* orthorhombic YTiO3: r2SCAN+U cell volume V (Z = 4) 232.4 Å³, volume per atom 11.62 Å³
* W: DFT-r2SCAN cell volume V (2 atoms) 31.82 Å³
* Li2MgTl (Fm-3m): DFT (LDA) cell volume V 282.4 Å³, number of atoms in the cell 16
* Pb4GeS2Se3 (R-3m): DFT-r2SCAN cell volume V (hexagonal axes) 805.2 Å³, number of formula units Z 3